Formula	Symmetry	Case	Theory	Remark	Result
NdPd2Ge2	I4/mmm, tetragonal	-	r2SCAN	-	average QTAIM atomic volume of Nd 19.9 Å^3; average QTAIM atomic volume of Pd 19.2 Å^3; average QTAIM atomic volume of Ge 18.1 Å^3
NaBa4Al2B8O18Br3	P42nm	-	r2SCAN+U ΔSCF, scaled to measurement	-	estimated lowest 4f→5d absorption energy of Ce³⁺ 3.68 eV
LiAc4Ti3O12	P-1	-	HSE06	-	calculated energy gap 1.65 eV
Ca2NiPtZn	Imm2, orthorhombic	-	r2SCAN	-	formation enthalpy -0.60 eV per atom
MgSnBr6	R-3	+1.5% biaxial strain in the (0001) plane	r2SCAN+D3(BJ)	without LO-TO splitting	ω_max(Γ) 225 1/cm
K2NaPbF6	P21/c	-	r2SCAN	-	EFG V_zz (K) -1.18 ×10²¹ V/m²; EFG asymmetry (K) 0.34; magnitude of C_Q(K) 1.72 MHz; K NQR frequency ν_NQR (highest line) 0.878 MHz; EFG V_zz (Na) -0.154 ×10²¹ V/m²; EFG asymmetry (Na) 0.21
Pd7Ga3	C2/m, monoclinic	-	r2SCAN	-	ω_p 3.9 eV; rms Fermi velocity 0.54 ×10⁶ m/s; density of states at the Fermi level for both spins 0.29 per eV per atom; electron–phonon mass-enhancement parameter λ 0.25; transport electron-phonon coupling constant 0.25; phonon energy at which the cumulative transport electron-phonon coupling reaches half its total 11 meV
NbPtCu	P-6m2, hexagonal	-	r2SCAN	-	maximum ρλ over the transport axes 9.10 ×10⁻¹⁶ Ω m²